Task: estimate the r²SCAN result for ZrSe (Pnma).
Answer: NN Zr–Se separation 2.72 Å

Q: What does r²SCAN give for lithium americium tantalum oxide (LiAm₃TaO₆) (R-3c)?
A: The NN Ta–O separation is 2.01 Å, the NN Li–O separation is 2.28 Å and the NN Am–O separation is 2.41 Å.

Task: estimate the r²SCAN result for L10 PdAu.
Answer: NN Pd–Au separation 2.84 Å

Task: estimate the r²SCAN result for the Mg-Zn-In compound MgZn₁₀In (Pmmm).
Answer: dNN(Zn–Zn) 2.53 Å, NN Mg–Zn separation 2.98 Å and NN Zn–In separation 3.01 Å

Task: estimate the r²SCAN result for antiperovskite Ca3PbO (Pm-3m).
Answer: NN Ca–O separation 2.42 Å and NN Ca–Pb separation 3.42 Å

Task: estimate the r2SCAN+rVV10 result for Cd3In2Cl8 (C2/m).
Answer: NN Cd–Cl separation 2.60 Å and NN In–Cl separation 2.99 Å

Task: estimate the r2SCAN+rVV10 result for Cs2EuTa6Cl18 (R-3).
Answer: NN Ta–Cl separation 2.46 Å, NN Eu–Cl separation 2.85 Å and NN Cs–Cl separation 3.48 Å

Task: estimate the r²SCAN result for Mg2B (R3m).
Answer: dNN(B–B) 1.81 Å, NN Mg–B separation 2.45 Å and dNN(Mg–Mg) 3.14 Å